Simulation summary

| formula | symmetry | functional | result |
|---|---|---|---|
| La2RhIn8 | P4/mmm | DFT (PBEsol) | unit cell volume (Z = 1) 268.5 Å³ |
| Hg3BiClI2 | Pm | PET-MAD-S 1.6 (machine-learned potential) | unit cell volume (Z = 1) 264.4 Å³ |
| CdSb-type zinc monoantimonide | - | hybrid DFT (HSE06) | unit cell volume 395.0 Å³; number of formula units Z 8; volume per atom 24.69 Å³ |
| TiRuNiPt | Pmmm | DFT (PBEsol) | unit cell volume 53.00 Å³; number of formula units Z 1; volume per atom 13.25 Å³ |
| diindium trioxide | Pbca | DFT (r2SCAN) | unit cell volume (Z = 8) 501.4 Å³; volume per atom 12.53 Å³ |
| SrAg3 | Pnma | MACE-MPA-0 (machine-learned potential) | unit cell volume (Z = 4) 393.0 Å³ |
| Ta4RuFe3 | P4/mmm | r²SCAN+rVV10 | unit cell volume (Z = 1) 117.2 Å³ |
| AlGa2B3N3As3 | P-62m | PBE+D3(BJ) | unit cell volume 187.8 Å³; number of atoms in the cell 12 |
| La2Mn2O3Te2 | Immm | PET-OMat-S (machine-learned potential) | unit cell volume 375.7 Å³; number of atoms in the cell 18 |
| HgAl2Se4 | I-42m | DFT (r2SCAN) | unit cell volume (Z = 2) 361.5 Å³ |
| Li2MgSn | F-43m | DFT (r2SCAN) | unit cell volume 311.3 Å³; number of formula units Z 4 |
| RbK3Li12Nb16O32 | P-3m1 | DFT (r2SCAN) | unit cell volume 661.8 Å³; number of formula units Z 1 |